Simulation summary

r²SCAN predicts that NaLiZnO2 [P3m1, trigonal] has a cell volume of 53.51 Å³ and a number of formula units Z of 1.
PBE+D3(BJ) predicts that WMoS2Se2 [P3m1] has a cell volume of 111.3 Å³ and a number of formula units Z of 1.